## Co2PdPt4Cu (space group P4mm)
r2SCAN with spin–orbit coupling results
spin contribution to the magnetization: 0.59 T

## Cr3Pt12V (space group #123)
r2SCAN with spin–orbit coupling results
spin contribution to the magnetization: 0.51 T

## YCo2GeP (space group I4mm)
r2SCAN with spin–orbit coupling results
spin contribution to the magnetization: 0.22 T

## AlCrS3 (space group #36)
r2SCAN with spin–orbit coupling results
spin contribution to the magnetization: 0.36 T